Simulation summary

Task: estimate the r²SCAN + spin-orbit coupling result for Ta3S2 in #39 (remark: The undoped crystal's own electrons and holes change the coefficient by 10 μV/K or more up to 10²⁰ per cm³ at 300 K, up to 10²⁰ at 600 K and up to 10²¹ at 900 K, and the second set's often at heavier doping and lower temperature too. Those values hang on the overlap, and on giving electrons and holes the same relaxation time. r2SCAN can close a real gap. HSE06 gives these bands no gap).
Answer: undoped a-axis Seebeck coefficient at 300 K -29 μV/K, undoped a-axis Seebeck coefficient at 600 K -30 μV/K, undoped a-axis Seebeck coefficient at 900 K -24 μV/K, b-axis Seebeck coefficient αb (undoped, T = 300 K) 43 μV/K, b-axis Seebeck coefficient αb (undoped, T = 600 K) 48 μV/K and b-axis Seebeck coefficient αb (undoped, T = 900 K) 39 μV/K

Q: What does HSE06 + spin-orbit coupling give for NaNbN2 in R-3m?
A: The thermoelectric power of the undoped crystal at 900 K is 228 μV/K.

Task: estimate the r²SCAN + spin-orbit coupling result for K2SiAs2 in #72.
Answer: thermoelectric power of the undoped crystal at 900 K -137 μV/K

Q: What does HSE06 + spin-orbit coupling give for Ba2Cu2S3 in #12?
A: The thermoelectric power of the undoped crystal at 900 K is -487 μV/K.

Q: What does HSE06 + spin-orbit coupling give for Bi4SnTe7 in #164?
A: The thermoelectric power of the undoped crystal at 300 K is 74 μV/K.

Task: estimate the r²SCAN + spin-orbit coupling result for Ba3V2S8 in #166.
Answer: thermoelectric power of the undoped crystal at 900 K 566 μV/K

Q: What does r²SCAN + spin-orbit coupling give for La5YN6 in #12 (remark: The undoped crystal's own electrons and holes change the coefficient by 10 μV/K or more up to 10¹⁸ per cm³ at 300 K, up to 10²⁰ at 600 K and up to 10²⁰ at 900 K, and the second set's often at heavier doping and lower temperature too. Those values, of which some even have their sign reversed, hang on the gap, and on giving electrons and holes the same relaxation time. r2SCAN usually makes a gap too narrow. HSE06 gives these bands a gap of 0.74 eV)?
A: The thermoelectric power of the undoped crystal at 300 K is -254 μV/K, the thermoelectric power of the undoped crystal at 600 K is -149 μV/K and the thermoelectric power of the undoped crystal at 900 K is -122 μV/K.

Q: What does r²SCAN+U + spin-orbit coupling give for SrNiO3 in #186?
A: The thermoelectric power of the undoped crystal at 900 K is 145 μV/K.

Task: estimate the r²SCAN + spin-orbit coupling result for BaAg2SnSe2S2 in C2 (remark: The undoped crystal's own electrons and holes change the coefficient by 10 μV/K or more up to 10¹⁸ per cm³ at 900 K, and the second set's often at heavier doping and lower temperature too. Those values hang on the gap, and on giving electrons and holes the same relaxation time. r2SCAN usually makes a gap too narrow. HSE06 gives these bands a gap of 1.10 eV).
Answer: thermoelectric power of the undoped crystal at 300 K -182 μV/K, thermoelectric power of the undoped crystal at 600 K -89 μV/K and thermoelectric power of the undoped crystal at 900 K -32 μV/K

Q: What does HSE06 + spin-orbit coupling give for RuBi4I2 in #87?
A: The thermoelectric power of the undoped crystal at 600 K is -479 μV/K and the thermoelectric power of the undoped crystal at 900 K is -375 μV/K.

Task: estimate the r²SCAN + spin-orbit coupling result for monteponite (CdO) (remark: The undoped crystal's own electrons and holes change the coefficient by 10 μV/K or more up to 10¹⁹ per cm³ at 300 K, up to 10²⁰ at 600 K and up to 10²¹ at 900 K, and the second set's often at heavier doping and lower temperature too. Those values, of which some even have their sign reversed, hang on the gap, and on giving electrons and holes the same relaxation time. r2SCAN usually makes a gap too narrow. HSE06 gives these bands a gap of 0.88 eV).
Answer: thermoelectric power of the undoped crystal at 300 K -47 μV/K, thermoelectric power of the undoped crystal at 600 K -11 μV/K and thermoelectric power of the undoped crystal at 900 K -1 μV/K

Task: estimate the HSE06 + spin-orbit coupling result for CuVO4 in #74.
Answer: thermoelectric power of the undoped crystal at 900 K 265 μV/K

Task: estimate the HSE06 + spin-orbit coupling result for CaCuScSeS2 in #63.
Answer: thermoelectric power of the undoped crystal at 900 K -7 μV/K

Task: estimate the HSE06 + spin-orbit coupling result for HfS2 in #166.
Answer: thermoelectric power of the undoped crystal at 900 K -302 μV/K

Q: What does HSE06 + spin-orbit coupling give for W2SeS3 in Pm?
A: The thermoelectric power of the undoped crystal at 900 K is -76 μV/K.

Q: What does r²SCAN + spin-orbit coupling give for La3BO3N2 in Pnma?
A: The thermoelectric power of the undoped crystal at 900 K is -633 μV/K.

Task: estimate the HSE06 + spin-orbit coupling result for CaP3 in #2.
Answer: thermoelectric power of the undoped crystal at 300 K -146 μV/K, thermoelectric power of the undoped crystal at 600 K -90 μV/K and thermoelectric power of the undoped crystal at 900 K -68 μV/K

Task: estimate the HSE06 + spin-orbit coupling result for AgInTe2 in #115.
Answer: thermoelectric power of the undoped crystal at 300 K -537 μV/K, thermoelectric power of the undoped crystal at 600 K -282 μV/K and thermoelectric power of the undoped crystal at 900 K -196 μV/K

Q: What does r²SCAN + spin-orbit coupling give for TiNiGe in #62 (remark: The undoped crystal's own electrons and holes change the coefficient by 10 μV/K or more up to 10²¹ per cm³ at 300 K, up to 10²¹ at 600 K and up to 10²¹ at 900 K, and the second set's often at heavier doping and lower temperature too. Those values, of which some even have their sign reversed, hang on the overlap, and on giving electrons and holes the same relaxation time. HSE06 gives these bands no gap)?
A: The undoped a-axis Seebeck coefficient at 300 K is 21 μV/K, the undoped a-axis Seebeck coefficient at 600 K is -3 μV/K, the undoped a-axis Seebeck coefficient at 900 K is -30 μV/K, the b-axis Seebeck coefficient αb (undoped, T = 300 K) is -28 μV/K, the b-axis Seebeck coefficient αb (undoped, T = 600 K) is -21 μV/K and the b-axis Seebeck coefficient αb (undoped, T = 900 K) is -8 μV/K.

Task: estimate the r²SCAN + spin-orbit coupling result for Sb2Te5 in C2/m (remark: The undoped crystal's own electrons and holes change the coefficient by 10 μV/K or more up to 10¹⁹ per cm³ at 600 K and up to 10¹⁹ at 900 K, and the second set's often at heavier doping and lower temperature too. Those values, of which some even have their sign reversed, hang on the gap, and on giving electrons and holes the same relaxation time. r2SCAN usually makes a gap too narrow. HSE06 gives these bands a gap of 0.49 eV).
Answer: thermoelectric power of the undoped crystal at 300 K -165 μV/K, thermoelectric power of the undoped crystal at 600 K -114 μV/K and thermoelectric power of the undoped crystal at 900 K -99 μV/K

Task: estimate the HSE06 + spin-orbit coupling result for Ti3Ni4Bi2Sb2 in #121.
Answer: undoped a-axis Seebeck coefficient at 300 K 636 μV/K, undoped a-axis Seebeck coefficient at 600 K 249 μV/K, undoped a-axis Seebeck coefficient at 900 K 100 μV/K, undoped c-axis Seebeck coefficient at 300 K -1161 μV/K, undoped c-axis Seebeck coefficient at 600 K -655 μV/K and undoped c-axis Seebeck coefficient at 900 K -419 μV/K

Task: estimate the r²SCAN + spin-orbit coupling result for SrAg2O4 in #88 (remark: The undoped crystal's own electrons and holes change the coefficient by 10 μV/K or more up to 10¹⁹ per cm³ at 900 K, and the second set's often at heavier doping and lower temperature too. Those values hang on the gap, and on giving electrons and holes the same relaxation time. r2SCAN usually makes a gap too narrow. HSE06 gives these bands a gap of 2.47 eV; The holes are so heavy that they may hop rather than move in bands, which the calculation assumes).
Answer: undoped a-axis Seebeck coefficient at 900 K -336 μV/K and undoped c-axis Seebeck coefficient at 900 K -169 μV/K

Q: What does r²SCAN + spin-orbit coupling give for CdZnTe2 in #8?
A: The intrinsic thermopower along the most conductive direction at 600 K is -818 μV/K, the intrinsic thermopower along the most conductive direction at 900 K is -524 μV/K, the intrinsic S at T = 600 K along the principal axis with the second-largest σ is -649 μV/K, the intrinsic S at T = 900 K along the principal axis with the second-largest σ is -448 μV/K, the undoped Seebeck coefficient along the third-best conducting direction at 600 K is -728 μV/K and the undoped Seebeck coefficient along the third-best conducting direction at 900 K is -461 μV/K.

Task: estimate the r²SCAN + spin-orbit coupling result for Sc2SnTe4 in C2/m (remark: The undoped crystal's own electrons and holes change the coefficient by 10 μV/K or more up to 10¹⁹ per cm³ at 300 K, up to 10²⁰ at 600 K and up to 10²⁰ at 900 K, and the second set's often at heavier doping and lower temperature too. Those values, of which some even have their sign reversed, hang on the gap, and on giving electrons and holes the same relaxation time. r2SCAN usually makes a gap too narrow. HSE06 gives these bands a gap of 0.27 eV).
Answer: thermoelectric power of the undoped crystal at 300 K -76 μV/K, thermoelectric power of the undoped crystal at 600 K -62 μV/K and thermoelectric power of the undoped crystal at 900 K -45 μV/K

Task: estimate the HSE06 + spin-orbit coupling result for BiTeSe3 in #11.
Answer: intrinsic thermopower along the most conductive direction at 300 K 2 μV/K, intrinsic thermopower along the most conductive direction at 600 K 3 μV/K, intrinsic thermopower along the most conductive direction at 900 K 1 μV/K, intrinsic S at T = 300 K along the principal axis with the second-largest σ -7 μV/K, intrinsic S at T = 600 K along the principal axis with the second-largest σ -9 μV/K and intrinsic S at T = 900 K along the principal axis with the second-largest σ -9 μV/K

Q: What does r²SCAN + spin-orbit coupling give for Ta2PdSe6 in C2/m (remark: The undoped crystal's own electrons and holes change the coefficient by 10 μV/K or more up to 10²⁰ per cm³ at 300 K, up to 10²⁰ at 600 K and up to 10²¹ at 900 K, and the second set's often at heavier doping and lower temperature too. Those values, of which some even have their sign reversed, hang on the overlap, and on giving electrons and holes the same relaxation time. r2SCAN can close a real gap)?
A: The intrinsic thermopower along the most conductive direction at 300 K is -15 μV/K, the intrinsic thermopower along the most conductive direction at 600 K is -12 μV/K, the intrinsic thermopower along the most conductive direction at 900 K is -11 μV/K, the intrinsic S at T = 300 K along the principal axis with the second-largest σ is -22 μV/K, the intrinsic S at T = 600 K along the principal axis with the second-largest σ is -38 μV/K and the intrinsic S at T = 900 K along the principal axis with the second-largest σ is -46 μV/K.

Q: What does r²SCAN + spin-orbit coupling give for half-Heusler TmNiSb (remark: The undoped crystal's own electrons and holes change the coefficient by 10 μV/K or more up to 10¹⁹ per cm³ at 600 K and up to 10²⁰ at 900 K, and the second set's often at heavier doping and lower temperature too. Those values hang on the gap, and on giving electrons and holes the same relaxation time. In the DFT code and without spin-orbit coupling, HSE06 gives these bands a gap of 0.41 eV)?
A: The thermoelectric power of the undoped crystal at 300 K is 139 μV/K, the thermoelectric power of the undoped crystal at 600 K is 62 μV/K and the thermoelectric power of the undoped crystal at 900 K is 31 μV/K.

Task: estimate the HSE06 + spin-orbit coupling result for Ca3BN3 in P4/mmm.
Answer: undoped a-axis Seebeck coefficient at 900 K 25 μV/K and undoped c-axis Seebeck coefficient at 900 K -841 μV/K

Task: estimate the HSE06 + spin-orbit coupling result for pyrargyrite (Ag3SbS3) in #161.
Answer: undoped a-axis Seebeck coefficient at 900 K 159 μV/K and undoped c-axis Seebeck coefficient at 900 K -451 μV/K

Task: estimate the r²SCAN + spin-orbit coupling result for MgCdTe2 in R3m.
Answer: thermoelectric power of the undoped crystal at 900 K -603 μV/K

Task: estimate the r²SCAN + spin-orbit coupling result for Sr6Cu(CN2)2N3 in P21/c (remark: The undoped crystal's own electrons and holes change the coefficient by 10 μV/K or more up to 10¹⁸ per cm³ at 900 K, and the second set's often at heavier doping and lower temperature too. Those values hang on the gap, and on giving electrons and holes the same relaxation time. r2SCAN usually makes a gap too narrow. HSE06 gives these bands a gap of 2.31 eV; The holes are so heavy that they may hop rather than move in bands, which the calculation assumes).
Answer: intrinsic thermopower along the most conductive direction at 900 K -726 μV/K, intrinsic S at T = 900 K along the principal axis with the second-largest σ -886 μV/K and undoped Seebeck coefficient along the third-best conducting direction at 900 K -915 μV/K

Task: estimate the r²SCAN + spin-orbit coupling result for ZnGeAs2 in #115 (remark: The undoped crystal's own electrons and holes change the coefficient by 10 μV/K or more up to 10²⁰ per cm³ at 300 K, up to 10²⁰ at 600 K and up to 10²⁰ at 900 K, and the second set's often at heavier doping and lower temperature too. Those values, of which some even have their sign reversed, hang on the overlap, and on giving electrons and holes the same relaxation time. r2SCAN can close a real gap).
Answer: thermoelectric power of the undoped crystal at 300 K 0 μV/K, thermoelectric power of the undoped crystal at 600 K -7 μV/K and thermoelectric power of the undoped crystal at 900 K -12 μV/K